DFT-r2SCAN gives tetragonal FeIr3Al4 [P4/mmm] a shortest Fe–Al bond length of 2.47 Å and a shortest Ir–Al bond length of 2.57 Å.
DFT-r2SCAN gives orthorhombic ScPd3Au2 [Cmmm] a shortest Pd–Au bond length of 2.81 Å and a shortest Sc–Pd bond length of 2.81 Å.
r²SCAN+rVV10 gives rhombohedral Rb4Ce3USe8 [R-3m] a shortest U–Se bond length of 2.98 Å, a shortest Ce–Se bond length of 3.00 Å and a shortest Rb–Se bond length of 3.44 Å.
DFT-r2SCAN predicts that tetragonal Sr2MgRh4Ge3 [P-4m2] has a shortest Rh–Ge bond length of 2.48 Å, a shortest Mg–Rh bond length of 2.57 Å and a shortest Sr–Rh bond length of 3.24 Å.